Simulation summary

K$_3$AuCd$_2$Sn$_2$ [C2/m] by r2SCAN+rVV10 → unit cell volume (16 atoms) 515.5 Å³
Zr5Pb3 [P63/mcm] by HSE06+D3 → cell volume V 354.1 Å³, number of atoms in the cell 16